Simulation summary

| Formula | Space group | Case | Functional | Result |
|---|---|---|---|---|
| 4H-SiC | - | complex formed by an interstitial N atom and Cl at the C position (N(i)–Cl(C)) | DFT-r2SCAN | metastable transition level above valence band (+1/0) 1.15 eV |
| tetragonal LaPtZnGe2 | I-4m2, No. 119 | - | DFT-r2SCAN | states at the Fermi level 0.24 per eV per atom |
| rhombohedral Li4NCl | R-3m, No. 166 | - | DFT-HSE06 | calculated least direct gap 3.04 eV; calculated band gap with spin-orbit coupling 2.83 eV |
| Ba2NiRhGa6 | R-3m | - | DFT-r2SCAN | mean interband ε2 from 800 to 2500 nm 39 |